First-principles data

* LaIr<sub>3</sub> in R-3m: DFT-LDA conventional cell volume (hexagonal axes) 645.8 Å³, number of atoms in the cell 36
* Zn<sub>5</sub>CdS<sub>4</sub>Te<sub>2</sub> in Cm: r2SCAN meta-GGA cell volume V (Z = 2) 556.0 Å³
* Ta<sub>4</sub>Os<sub>2</sub>NiPdSn<sub>4</sub> in I-4: r2SCAN+rVV10 conventional cell volume 461.7 Å³, number of atoms in the cell 24
* Mg<sub>63</sub>Zn<sub>8</sub>SnN<sub>48</sub> in P1: r2SCAN meta-GGA volume of the conventional unit cell 1500 Å³, number of atoms in the cell 120, volume per atom 12.50 Å³
* Ba4As2HBr in R-3m: DFT-LDA (remark: doubtful: it relaxed to a cell whose proportions differ from the given one's by over 8%) unit-cell volume (hexagonal axes) 756.2 Å³, number of formula units Z 3
* Be<sub>7</sub>SiB<sub>2</sub>C<sub>2</sub> in Fd-3m: r2SCAN meta-GGA unit cell volume (96 atoms) 731.5 Å³
* Mg<sub>5</sub>CuZn in P4/mmm: r2SCAN meta-GGA volume of the conventional unit cell 137.8 Å³, number of formula units Z 1
* TaWMo in P3m1: r2SCAN meta-GGA cell volume V 49.16 Å³, number of atoms in the cell 3
* Sc<sub>2</sub>ZrIn in Pmmm: DFT (PBEsol) cell volume (4 atoms) 88.53 Å³, volume per atom 22.13 Å³
* bcc tungsten: r2SCAN meta-GGA unit-cell volume 31.96 Å³, number of atoms in the cell 2
* ordered Ba<sub>0.5</sub>Sr<sub>0.5</sub>CN<sub>2</sub> in R-3m: HSEsol unit cell volume (hexagonal axes) 439.4 Å³, number of atoms in the cell 24, volume per atom 18.31 Å³
* TiMoP<sub>2</sub> in Imm2: SevenNet-l3i5 (machine-learned potential) volume of the conventional unit cell 118.9 Å³, number of atoms in the cell 8
* wurtzite HgS in P63mc: HSE06 hybrid DFT unit cell volume (Z = 2) 104.3 Å³
* cubic lanthanum dihydride: revPBE+D3(BJ) volume of the unit cell (Z = 4) 173.9 Å³, volume per atom 14.49 Å³
* MnIrPt<sub>2</sub> in P4/mmm: r2SCAN meta-GGA (remark: not the ground state) volume of the conventional unit cell 58.26 Å³, number of atoms in the cell 4
* Cd<sub>2</sub>SiS<sub>4</sub> in I-42m: vdW-DF3-opt1 cell volume V 335.6 Å³, number of atoms in the cell 14, volume per atom 23.97 Å³
* Ni<sub>6</sub>In<sub>2</sub>C in Fm-3m: PET-OMat-S (machine-learned potential) cell volume (36 atoms) 436.1 Å³
* gallium(III) selenide in C2/m: HSE06 hybrid DFT volume of the conventional unit cell (Z = 4) 458.6 Å³
* Ca<sub>4</sub>CdPb<sub>2</sub> in R-3m: r2SCAN meta-GGA cell volume V (hexagonal axes, Z = 3) 676.4 Å³
* Li<sub>2</sub>FeSi in F-43m: r2SCAN meta-GGA unit cell volume 201.3 Å³, number of atoms in the cell 16
* Nb<sub>2</sub>Re<sub>3</sub> in C2/m: DFT (PBEsol) volume of the conventional unit cell 156.1 Å³, number of formula units Z 2, volume per atom 15.61 Å³
* Ta<sub>7</sub>Fe<sub>4</sub>Si<sub>2</sub>C<sub>7</sub> in I4/mmm: r2SCAN meta-GGA cell volume V (40 atoms) 453.6 Å³
* ordered GaSe<sub>0.75</sub>S<sub>0.25</sub> in P3m1: DFT-LDA unit cell volume 182.9 Å³, number of atoms in the cell 8
* Ag<sub>8</sub>CrV<sub>7</sub>F<sub>48</sub> in C2/m: r2SCAN meta-GGA unit-cell volume 1842 Å³, number of atoms in the cell 128